DFT results

Q: What does PET-MAD-S 1.6+D3(BJ) (machine-learned potential) give for monoclinic HfSnI8 in P2, no. 3?
A: The unit cell volume is 398.9 Å³ and the number of atoms in the cell is 10.

Q: What does DFT (PBE) give for NbTa3Al4 in Pmmm?
A: The unit cell volume is 134.4 Å³ and the number of formula units Z is 1.

Task: estimate the DFT (PBEsol) result for chalcopyrite CuAlSe2.
Answer: unit cell volume (16 atoms) 342.6 Å³ and volume per atom 21.41 Å³

Q: What does PBEsol+D3(BJ) give for Lu2Sn2O7 in C2/m?
A: The unit cell volume (22 atoms) is 335.4 Å³.

Q: What does r2SCAN+D4 give for triclinic Ag4Ta7SbF48 in P1, no. 1?
A: The unit cell volume (60 atoms) is 864.0 Å³.

Q: What does r2SCAN meta-GGA give for RaBeSiO4 in Cm?
A: The unit cell volume is 200.8 Å³ and the number of formula units Z is 2.

Q: What does HSE03+SOC give for tetragonal Ta2Nb in I4/mmm, no. 139?
A: The unit cell volume is 108.2 Å³, the number of formula units Z is 2 and the volume per atom is 18.03 Å³.

Q: What does r2SCANh give for A15 Mo3Ga?
A: The unit cell volume is 119.4 Å³ and the number of atoms in the cell is 8.

Task: estimate the r2SCAN meta-GGA result for triclinic AlSn4Ta3O13 in P1, no. 1.
Answer: unit cell volume 286.4 Å³, number of atoms in the cell 21 and volume per atom 13.64 Å³

Q: What does DFT (PBEsol) give for yavapaiite-type BaZrP2O8?
A: The unit cell volume (Z = 2) is 357.7 Å³ and the volume per atom is 14.90 Å³.

Q: What does r2SCAN+U+rVV10 give for orthorhombic Sr4CoSbO8 in Cmmm, no. 65?
A: The unit cell volume (Z = 2) is 390.0 Å³.

Q: What does PET-MAD-S 1.6+D3(BJ) (machine-learned potential) give for monoclinic ordered Cs0.5Rb0.25K0.25Cl in P2/m, no. 10?
A: The unit cell volume is 296.3 Å³ and the number of atoms in the cell is 8.